Calculations on SrRhGa6 [P4/mmm] with WC yield a unit cell volume (Z = 1) of 152.7 Å³.

With r²SCAN, we obtain for Ta2CrFe [P4/mmm] a unit cell volume (Z = 1) of 57.36 Å³.

Calculations on ordered Ta0.5Nb0.5CoSi2 [P-4m2] with SevenNet-0 (machine-learned potential) yield a unit-cell volume of 109.1 Å³, a number of atoms in the cell of 8 and a volume per atom of 13.64 Å³.

Calculations on Al6GaBP8 [F-43m] with SevenNet-l3i5 (machine-learned potential) yield a unit cell volume (64 atoms) of 1231 Å³.

With PET-OMat-S (machine-learned potential), we obtain for La4Ti3O12 [R-3] a volume of the conventional unit cell (hexagonal axes) of 716.6 Å³ and a number of formula units Z of 3.

With HISS, we obtain for ordered Na0.5Li1.5BeTeS [Cm] a volume of the conventional unit cell (20 atoms) of 388.3 Å³ and a volume per atom of 19.42 Å³.

Calculations on La3AcO4Cl4 [Pmm2] with r2SCAN+rVV10 yield a conventional cell volume (12 atoms) of 237.8 Å³.

Calculations on Y2Sb [P4/nmm] with PET-MAD-S 1.6 (machine-learned potential) yield a unit cell volume (6 atoms) of 171.0 Å³ and a volume per atom of 28.51 Å³.

Calculations on YAg2Al2 [Fmmm] with PET-OMat-S (machine-learned potential) (remark: doubtful: it relaxed to a cell whose proportions differ from the given one's by over 8%) yield a unit cell volume (Z = 4) of 406.1 Å³ and a volume per atom of 20.30 Å³.

With r2SCAN+rVV10, we obtain for Bi2CrO4(SeO4)2 [C2/c] a volume of the conventional unit cell of 1010 Å³ and a number of formula units Z of 4.

Calculations on L12 HfIr3 with optB88-vdW yield a unit cell volume (Z = 1) of 62.55 Å³ and a volume per atom of 15.64 Å³.

With GGA-PBEsol, we obtain for Rb5PBr2 [P4/mmm] a unit-cell volume (Z = 1) of 472.0 Å³ and a volume per atom of 58.99 Å³.

Calculations on MgZn2O3 [Pmn21] with HSE yield a volume of the conventional unit cell of 142.8 Å³ and a number of atoms in the cell of 12.

With PET-OMAD-S (machine-learned potential), we obtain for ordered W0.75Mo0.25Ge0.25Si1.75 [I4mm] a cell volume (24 atoms) of 325.0 Å³.

Calculations on K2SeCl4 [I4/mmm] with LAK yield a unit cell volume (Z = 2) of 406.3 Å³ and a volume per atom of 29.02 Å³.

Calculations on ErRh3Ge7 [R-3c] with r²SCAN yield a unit-cell volume (hexagonal axes) of 1100 Å³, a number of formula units Z of 6 and a volume per atom of 16.67 Å³.